formula & symmetry & functional & unit cell volume (20 atoms) [Å³] \\
\hline
Al$_4$As$_3$GaP$_2$ & I-4m2 & SG4 & 434.0 \\